DFT results

Calculations on Zn2Sr2O2TeS in P3m1, trigonal with r2SCAN yield a CV,m at 50 K of 57.6 J/(mol K), a CV,m at 100 K of 114.4 J/(mol K), a CV,m at 200 K of 162.4 J/(mol K), a CV,m at 298 K of 180.0 J/(mol K), a CV,m at 600 K of 194.4 J/(mol K) and a CV,m at 1000 K of 197.6 J/(mol K).
With r2SCAN, we obtain for Bi2Ca4O9 in P-3c1, trigonal a CV,m at 50 K of 44 J/(mol K), a CV,m at 100 K of 126 J/(mol K), a CV,m at 200 K of 248 J/(mol K), a CV,m at 298 K of 303 J/(mol K), a CV,m at 600 K of 354 J/(mol K) and a CV,m at 1000 K of 366 J/(mol K).
Calculations on TiYO3F in C2/m, monoclinic with r2SCAN yield a CV,m at 50 K of 15.0 J/(mol K), a CV,m at 100 K of 46.8 J/(mol K), a CV,m at 200 K of 93.0 J/(mol K), a CV,m at 298 K of 115.8 J/(mol K), a CV,m at 600 K of 139.2 J/(mol K) and a CV,m at 1000 K of 145.8 J/(mol K).
Calculations on SbB3O6 in C2, monoclinic with r2SCAN yield a CV,m at 50 K of 22 J/(mol K), a CV,m at 100 K of 54 J/(mol K), a CV,m at 200 K of 103 J/(mol K), a CV,m at 298 K of 139 J/(mol K), a CV,m at 600 K of 201 J/(mol K) and a CV,m at 1000 K of 229 J/(mol K).
Calculations on LaYO4 in Cm, monoclinic with r2SCAN yield a CV,m at 50 K of 17.4 J/(mol K), a CV,m at 100 K of 53.4 J/(mol K), a CV,m at 200 K of 100.8 J/(mol K), a CV,m at 298 K of 121.8 J/(mol K), a CV,m at 600 K of 141.0 J/(mol K) and a CV,m at 1000 K of 146.4 J/(mol K).
Calculations on CsCa(NO2)3 in R3 with r2SCAN yield a CV,m at 50 K of 69 J/(mol K), a CV,m at 100 K of 130 J/(mol K), a CV,m at 200 K of 176 J/(mol K), a CV,m at 298 K of 198 J/(mol K), a CV,m at 600 K of 236 J/(mol K) and a CV,m at 1000 K of 257 J/(mol K).
With r²SCAN+rVV10, we obtain for indium(II) sulfide (InS) in C2/m, monoclinic a CV,m at 50 K of 16.4 J/(mol K), a CV,m at 100 K of 30.2 J/(mol K), a CV,m at 200 K of 42.6 J/(mol K), a CV,m at 298 K of 46.4 J/(mol K), a CV,m at 600 K of 49.0 J/(mol K) and a CV,m at 1000 K of 49.6 J/(mol K). Measurements on InS (Pnnm) find a heat capacity of 11.502 cal/(mol K) (298 K).
Calculations on CaTl2O2 in R-3m, rhombohedral with r²SCAN+rVV10 yield a CV,m at 50 K of 41.5 J/(mol K), a CV,m at 100 K of 70.5 J/(mol K), a CV,m at 200 K of 102.0 J/(mol K), a CV,m at 298 K of 113.5 J/(mol K), a CV,m at 600 K of 121.5 J/(mol K) and a CV,m at 1000 K of 123.5 J/(mol K).
Calculations on Ba3BO3P in P63/mmc, hexagonal with r2SCAN yield a CV,m at 50 K of 57.6 J/(mol K), a CV,m at 100 K of 105.6 J/(mol K), a CV,m at 200 K of 141.6 J/(mol K), a CV,m at 298 K of 158.4 J/(mol K), a CV,m at 600 K of 182.4 J/(mol K) and a CV,m at 1000 K of 192.8 J/(mol K).
Calculations on cesium trichlorocobaltate(II) (CsCoCl3) in P63/mmc, hexagonal with r²SCAN+U+rVV10 yield a CV,m at 50 K of 48.5 J/(mol K), a CV,m at 100 K of 87.5 J/(mol K), a CV,m at 200 K of 112.5 J/(mol K), a CV,m at 298 K of 119.0 J/(mol K), a CV,m at 600 K of 123.0 J/(mol K) and a CV,m at 1000 K of 124.0 J/(mol K).
With r2SCAN, we obtain for IrIn2BiO8 in Cmmm, orthorhombic a CV,m at 50 K of 40 J/(mol K), a CV,m at 100 K of 101 J/(mol K), a CV,m at 200 K of 184 J/(mol K), a CV,m at 298 K of 230 J/(mol K), a CV,m at 600 K of 278 J/(mol K) and a CV,m at 1000 K of 292 J/(mol K).
Calculations on Ca3VN3 in Cmcm with r2SCAN yield a CV,m at 50 K of 16.8 J/(mol K), a CV,m at 100 K of 62.3 J/(mol K), a CV,m at 200 K of 116.9 J/(mol K), a CV,m at 298 K of 140.7 J/(mol K), a CV,m at 600 K of 163.8 J/(mol K) and a CV,m at 1000 K of 170.8 J/(mol K).
With r2SCAN, we obtain for SrYAgSe2S in Cmcm a CV,m at 50 K of 61.2 J/(mol K), a CV,m at 100 K of 109.2 J/(mol K), a CV,m at 200 K of 136.8 J/(mol K), a CV,m at 298 K of 143.4 J/(mol K), a CV,m at 600 K of 148.2 J/(mol K) and a CV,m at 1000 K of 148.8 J/(mol K).
Calculations on inverse Heusler NiFe2Si with r2SCAN yield a CV,m at 50 K of 10.4 J/(mol K), a CV,m at 100 K of 42.0 J/(mol K), a CV,m at 200 K of 77.2 J/(mol K), a CV,m at 298 K of 88.4 J/(mol K), a CV,m at 600 K of 96.8 J/(mol K) and a CV,m at 1000 K of 98.8 J/(mol K).
Calculations on CuSrP2O7 in P21/c, monoclinic with r2SCAN yield a CV,m at 50 K of 31 J/(mol K), a CV,m at 100 K of 80 J/(mol K), a CV,m at 200 K of 144 J/(mol K), a CV,m at 298 K of 183 J/(mol K), a CV,m at 600 K of 238 J/(mol K) and a CV,m at 1000 K of 260 J/(mol K).
Calculations on PtK2Se2 in Immm, orthorhombic with r²SCAN+rVV10 yield a CV,m at 50 K of 51.0 J/(mol K), a CV,m at 100 K of 92.5 J/(mol K), a CV,m at 200 K of 115.0 J/(mol K), a CV,m at 298 K of 120.0 J/(mol K), a CV,m at 600 K of 123.5 J/(mol K) and a CV,m at 1000 K of 124.5 J/(mol K).